Simulation summary

Ca2La3Nb3O14 [P1], wavelength: 193 by HSE06 with independent particles → linear absorption coefficient at a wavelength of 193 nm from HSE06 hybrid-functional bands 68.14 per μm, ε∞ (HSE06-IPA) 4.11, HSE06 Abbe number 31.6